AuAlSe2 [Ibam], Al on Se's site / r2SCAN+rVV10 with HSE06 band edges / number of unpaired electrons in the +1 charge state: 0.00 / number of unpaired electrons in the 0 charge state: 1 / number of unpaired electrons in the -2 charge state: 1 / number of unpaired electrons in the -3 charge state: 0.00
GaIn3P4 [#215], P-on-In antisite defect / r2SCAN with HSE06 band edges / number of unpaired electrons in the +2 charge state: 0.00 / number of unpaired electrons in the +1 charge state: 1 / number of unpaired electrons in the 0 charge state: 0.00
LiTa3O8 [C2/c], Mn on Li's site / r2SCAN with HSE06 band edges (remark: further charges may be stable) / number of unpaired electrons in the +5 charge state: 1 / number of unpaired electrons in the +4 charge state: 2 / number of unpaired electrons in the +3 charge state: 3 / number of unpaired electrons in the +2 charge state: 4 / number of unpaired electrons in the +1 charge state: 5
zircon-type VLuO4 [#141], missing vanadium atom / r2SCAN with HSE06 band edges (remark: further charges may be stable) / number of unpaired electrons in the +2 charge state: 1 / number of unpaired electrons in the +1 charge state: 0.00 / number of unpaired electrons in the -1 charge state: 0.00 / number of unpaired electrons in the -2 charge state: 1 / number of unpaired electrons in the -3 charge state: 0.00
GaCdSbS [#160], missing S atom / r2SCAN+rVV10 with HSE06 band edges / number of unpaired electrons in the 0 charge state: 0.00 / number of unpaired electrons in the -1 charge state: 1 / number of unpaired electrons in the -2 charge state: 0.00
baghdadite (ZrCa3Si2O9), Zr-on-Si antisite defect, at (0.17, 0.62, 0.68) on a 4e lattice site / r2SCAN with HSE06 band edges / number of unpaired electrons in the -4 charge state: 0.00
TiZrBa2O6 [#225], K substitutional on Ba / r2SCAN with HSE06 band edges / number of unpaired electrons in the +1 charge state: 0.00 / number of unpaired electrons in the 0 charge state: 1 / number of unpaired electrons in the -1 charge state: 0.00
SnSr6O8 [#225], O self-interstitial / r2SCAN with HSE06 band edges / number of unpaired electrons in the +1 charge state: 1 / number of unpaired electrons in the 0 charge state: 0.00 / number of unpaired electrons in the -1 charge state: 1 / number of unpaired electrons in the -2 charge state: 0.00
TeSe3O [#1], N substitutional on O, Wyckoff site 1a, x = 0.33, y = 0.8, z = 0.02 / r2SCAN+rVV10 with HSE06 band edges (remark: further charges may be stable) / number of unpaired electrons in the 0 charge state: 1 / number of unpaired electrons in the -1 charge state: 0.00
Ag2TeO3 [P21/c], Ag vacancy, site 4e at 0.26 0.75 0.89 / r2SCAN with HSE06 band edges (remark: further charges may be stable) / number of unpaired electrons in the 0 charge state: 1 / number of unpaired electrons in the -1 charge state: 0.00
PdGeO4 [#12], N substitutional on O, Wyckoff position 4i (0.39, 0, 0.14) / r2SCAN+rVV10 with HSE06 band edges / number of unpaired electrons in the +1 charge state: 0.00 / number of unpaired electrons in the 0 charge state: 1 / number of unpaired electrons in the -1 charge state: 0.00
9R perovskite BaSiO3, K substitutional on Ba, 6c site (0, 0, 0.21) / r2SCAN with HSE06 band edges (remark: further charges may be stable) / number of unpaired electrons in the 0 charge state: 1 / number of unpaired electrons in the -1 charge state: 0.00
ZrSr6O8 [#225], Sr-on-Zr antisite defect / r2SCAN with HSE06 band edges / number of unpaired electrons in the 0 charge state: 2 / number of unpaired electrons in the -1 charge state: 1 / number of unpaired electrons in the -2 charge state: 0.00
AsF5 [#87], missing F atom, 8h position, fractional coordinates 0.07, 0.26, 0 / r2SCAN+rVV10 with HSE06 band edges (remark: By its imaginary polar vibration the perfect crystal would distort at 0 K, and these numbers are for the undistorted form) / number of unpaired electrons in the +1 charge state: 0.00 / number of unpaired electrons in the 0 charge state: 1 / number of unpaired electrons in the -1 charge state: 0.00
BaZnAsF [P4/nmm], Zn on Ba's site / r2SCAN with HSE06 band edges / number of unpaired electrons in the 0 charge state: 0.00 / number of unpaired electrons in the -1 charge state: 1 / number of unpaired electrons in the -2 charge state: 0.00
H-LaBO3 [#11], Mg substitutional on La / r2SCAN with HSE06 band edges (remark: further charges may be stable) / number of unpaired electrons in the 0 charge state: 1 / number of unpaired electrons in the -1 charge state: 0.00
Li8TaNb7O24 [R3], Mg on Li's site, site 9b at 0.17 0.83 0.33 / r2SCAN with HSE06 band edges (remark: further charges may be stable) / number of unpaired electrons in the +1 charge state: 0.00 / number of unpaired electrons in the 0 charge state: 1
SrSiO3 [Pm-3m], Li on Sr's site / r2SCAN with HSE06 band edges (remark: further charges may be stable) / number of unpaired electrons in the 0 charge state: 1 / number of unpaired electrons in the -1 charge state: 0.00
BaZnCO3F2 [#176], missing Zn atom / r2SCAN with HSE06 band edges / number of unpaired electrons in the -1 charge state: 1 / number of unpaired electrons in the -2 charge state: 0.00
In2CuPS2 [#119], missing S atom / r2SCAN with HSE06 band edges (remark: further charges may be stable) / number of unpaired electrons in the -1 charge state: 1
AlCuGeS4 [#82], Si substitutional on Al / r2SCAN with HSE06 band edges / number of unpaired electrons in the +1 charge state: 0.00 / number of unpaired electrons in the 0 charge state: 1 / number of unpaired electrons in the -1 charge state: 0.00 / number of unpaired electrons in the -2 charge state: 1 / number of unpaired electrons in the -3 charge state: 0.00
Mg2P2Se6 [#148], Sb substitutional on Se / r2SCAN+rVV10 with HSE06 band edges / number of unpaired electrons in the +3 charge state: 0.00 / number of unpaired electrons in the +2 charge state: 1 / number of unpaired electrons in the 0 charge state: 1 / number of unpaired electrons in the -1 charge state: 0.00